First-principles data

CaPd2Ga [R-3m] was studied in r2SCAN meta-GGA, where its ħω_p (intraband, unscreened) equals 6.81 eV, its minimum unscreened plasma energy over polarizations equals 4.83 eV, its lowest bulk plasmon energy equals 10.97 eV, its LSPR quality factor −ε′/ε″ (λ = 633 nm) equals 0.61 and its solar absorptivity of the opaque material equals 32 %.
thiospinel CuV2S4 was studied in r2SCAN meta-GGA, where its ħω_p (intraband, unscreened) equals 1.16 eV, its solar absorptivity of the opaque material equals 65 %, its VLT (10 nm film) equals 45 % and its average interband contribution to Im(ε) in the 800–2500 nm range equals 10.
Within r2SCAN meta-GGA, Sr3PtCu [P21/m] is found to have a ħω_p (intraband, unscreened) of 3.03 eV, a minimum unscreened plasma energy over polarizations of 2.68 eV, a lowest bulk plasmon energy of 7.04 eV, a LSPR quality factor −ε′/ε″ (λ = 633 nm) of 0.19, a solar absorptivity of the opaque material of 48 % and a VLT (10 nm film) of 46 %.
TiRh [Cmcm] was studied in r2SCAN meta-GGA, where its ħω_p (intraband, unscreened) equals 2.50 eV, its minimum unscreened plasma energy over polarizations equals 1.27 eV, its lowest bulk plasmon energy equals 11.15 eV, its solar absorptivity of the opaque material equals 43 %, its VLT (10 nm film) equals 21 % and its width of the photon-energy range with hyperbolic dispersion equals 0.00 eV.